Computed values

Formula	Symmetry	Case	Functional	Remark	Result
GeIrY	Pnma	-	r2SCAN	-	interband imaginary permittivity ε″ at 3 eV 14; interband imaginary permittivity ε″ at 5 eV 8.8
C3Ho2Mo2	C2/m	-	r2SCAN with spin–orbit coupling	The undoped crystal's own electrons and holes change the coefficient by 10 μV/K or more up to 10²¹ per cm³ at 300 K, up to 10²¹ at 600 K and up to 10²¹ at 900 K, and the second set's often at heavier doping and lower temperature too. Those values, of which some even have their sign reversed, hang on the overlap, and on giving electrons and holes the same relaxation time. r2SCAN can close a real gap	thermopower S (undoped, T = 300 K) -10 μV K⁻¹; thermopower S (undoped, T = 600 K) -15 μV K⁻¹; thermopower S (undoped, T = 900 K) -15 μV K⁻¹
Cd2Se2TeZn	I-4m2	-	PET-OMat-S (machine-learned potential)	without LO-TO splitting	highest phonon wavenumber at q = 0 (without LO–TO splitting) 182 cm^-1
Cr5Mo	C2/m	-	LDA	doubtful: it includes the strain energy of another functional's geometry	heat of formation 0.1 eV atom⁻¹
ordered Mg0.5Cd0.5SiP2	I-4	-	r2SCAN	-	hole conductivity effective mass (directional harmonic mean) 0.368 m_0
AgRh2Zr	P4/mmm	-	r2SCAN	-	average Bader charge of Zr 1.73 e; average Bader charge of Rh -0.72 e; average Bader charge of Ag -0.29 e
BaBi2O4	C2/m	H at an interstitial site (H_i), in the growth that favours it most	r2SCAN+rVV10 with HSE06 band edges	-	formation energy E_f of the defect with charge +1 for a Fermi level at the top of the valence band -1.92 eV; formation energy E_f of the defect with charge -1 for a Fermi level at the top of the valence band 4.40 eV
Cr3FeTa4	Pmmm	-	r2SCAN	-	magnetic moment on the iron atom -0.80 Bohr magnetons
CdO4Rb2Sn	I-4	-	r2SCAN	-	Vzz at the Cd nucleus 9.66 ×10²¹ V/m²; EFG asymmetry parameter η at the Cd site 0.00; Vzz at the Sn nucleus 5.95 ×10²¹ V/m²; EFG asymmetry parameter η at the Sn site 0.00; Vzz at the O nucleus 8.62 ×10²¹ V/m²; EFG asymmetry parameter η at the O site 0.31
CaO5Te2	P21/c	Te self-interstitial (Te_i), in the growth that favours it most	r2SCAN with HSE06 band edges	-	formation energy E_f of the defect with charge +4 for a Fermi level at the top of the valence band -3.88 eV; formation energy E_f of the defect with charge +3 for a Fermi level at the top of the valence band -1.98 eV; formation energy E_f of the defect with charge +2 for a Fermi level at the top of the valence band -1.31 eV; formation energy E_f of the defect with charge +1 for a Fermi level at the top of the valence band 1.24 eV; formation energy E_f of the defect with charge 0 for a Fermi level at the top of the valence band 3.01 eV; formation energy E_f of the defect with charge -1 for a Fermi level at the top of the valence band 5.76 eV
CuNiScTi	F-43m	-	r2SCAN	-	unscreened plasma frequency 3.68 eV; rms electron group velocity at EF 2.91 ×10⁵ m/s; bulk resistivity × electron mean free path 11.3 ×10⁻¹⁶ Ω m²
Rb2Y6ThHf3O18	P21/m	-	r2SCAN+rVV10	-	magnetization M 0.0 Bohr magnetons per atom